Simulation summary

formula; symmetry; theory; auxiliary-field quantum Monte Carlo correction to the cohesive energy [eV atom⁻¹]
wurtzite ZnSe; P63mc; AFQMC on cohesion (against r²SCAN); 0.02
Be3Te4Zn; P-43m; AFQMC on cohesion (against r²SCAN); -0.04